DFT results

[HSE06] Co2AlGe in P4/mmm (remark: without LO-TO splitting): highest-frequency Γ mode without LO–TO splitting = 344 1/cm
[r²SCAN+rVV10 with HSE06 band edges] KMgF3(100)/trigonal La2O3(0001) interface: valence band step from La2O3 to KMgF3 = -3.02 eV, conduction band step from La2O3 to KMgF3 = 1.50 eV
[r²SCAN+rVV10] rhombohedral TlIn2GaCl6 in R3: energy above the hull (EAH) = 104 meV/atom, atomisation energy per atom = 3.00 eV atom⁻¹, density ρ = 4.08 g cm⁻³, formation energy per atom including spin-orbit coupling = -1.125 eV atom⁻¹
[r2SCAN] Cd2HfO4 in Cmmm (remark: doubtful): orientationally averaged effective hole mass (harmonic average) = 1.790 m_0
[r2SCAN] tetragonal Pd5Ag4Au in P4/mmm: shear modulus G = 43.8 GPa, Young's modulus (Y) = 119 GPa, ν = 0.36, density ρ = 12 g cm⁻³, bulk modulus = 146 GPa, A_U = 1.3
[r2SCAN] orthorhombic PdZn3 in Pmmn: Bader volume averaged over Pd sites = 17.6 Å³, Bader volume averaged over Zn sites = 12.6 Å³
[PET-OMAD-S (machine-learned potential)] hexagonal V2NP in P63/mmc: Hill-averaged shear modulus G_H = 115.9 GPa, Hill Young's modulus E_H = 296.8 GPa, C11 = 330.8 GPa, C12 = 113.6 GPa, C13 = 200.1 GPa, C33 = 376.1 GPa
[r²SCAN+rVV10 shifted to the HSE06 gap] monoclinic K2LaBiTe4 in P2/m: calculated absorption threshold measured from the band-gap energy = 0.24 eV, lowest photon energy with direct absorption coefficient α_dir ≥ 10 μm⁻¹ = 2.64 eV, direct-transition absorption coefficient α(589 nm) = 0.00 per μm, theoretical maximum power conversion efficiency of a 0.5 μm thick solar cell from direct absorption = 13.8 %
[r²SCAN with the coupling to phonons] rhombohedral NbMo2C2 in R-3m, spin-orbit: if heavy: Sommerfeld coefficient γ (r2SCAN, SOC-corrected where applicable) = 10.19 mJ/(mol K²)
[r²SCAN+rVV10] CaPb4Te5 in I4/mmm: distance between the nearest calcium and tellurium atoms = 3.19 Å, distance between the nearest lead and tellurium atoms = 3.23 Å
[r2SCAN] Zr5Ga3S in P63/mcm: magnitude of C_Q(S) = 4.87 MHz, position of the highest-frequency peak in the sulfur NQR spectrum = 2.43 MHz
[r2SCAN] trigonal SrScOsO6 in P312: magnetic moment = 0.11 Bohr magnetons per atom
[r2SCAN] La2Ni3GaGe4 in P-4m2: Im ε_inter at ħω = 0.5 eV = 42, Im ε_inter at ħω = 0.75 eV = 27, Im ε_inter at ħω = 1 eV = 26, Im ε_inter at ħω = 1.25 eV = 21, Im ε_inter at ħω = 1.5 eV = 17, Im ε_inter at ħω = 2 eV = 16
[r²SCAN+rVV10] VB(010) with an Al(100) overlayer: work of separation = 3.70 J/m^2, minimum interfacial distance = 2.35 Å, interfacial contact potential = 0.357 eV
[r2SCAN] G-phase Ti6Ni16Si7, dilute Ga dopant (remark: it replaces Si; with a chemical potential of -1.51 eV for the replaced atom): heat of solution ΔH_sol from the pure element = -0.34 eV
[r2SCAN] orthorhombic Ta3W in Immm: B_0 = 226 GPa